DFT results

r2SCAN+U run on NiV2O6 in P-1, neutral O-site vacancy, site 2i at 0.34 0.17 0.39, O-rich finished: change of net moment = -2 μB
a dielectric-dependent hybrid+SOC run on β-Al1.5In0.25Ga0.25O3/β-(Al0.25Ga0.75)2O3 heterojunction, strained to β-(Al0.25Ga0.75)2O3 (−201) finished: electron barrier from the first layer into the second = -0.672 eV, theoretical first layer's gap = 6.34 eV, theoretical second layer's gap = 5.55 eV
r2SCAN with HSE06 band edges run on NaW2O5(AsO4) in P2_12_12_1, As-site vacancy (remark: further charges may be stable) finished: transition level above valence band (+1/0) = 1.36 eV, transition level below conduction band (+1/0) = 1.86 eV, transition level above valence band (0/-1) = 1.61 eV, transition level below conduction band (0/-1) = 1.61 eV
r2SCAN+U run on Zn2VO4 in Imma, at 300 K finished: median free path (heat carriers) = 53 nm, median speed (heat carriers) = 3.3 km/s, median lifetime (heat carriers) = 13 ps